crystal & symmetry & method & volume of the conventional unit cell (hexagonal axes) [Å³] & number of formula units Z \\
\hline
K5H4F & R-3m & vdW-DF3-opt2 & 634.7 & 3 \\